| compound | space group | functional | result |
|---|---|---|---|
| Rb2I3Br | Cmcm | r2SCAN+rVV10 | conventional cell volume (24 atoms) 1102 Å³ |
| Al6 Ir5 Pd1 | Cmmm | DFT-r2SCAN | cell volume V (24 atoms) 325.2 Å³ |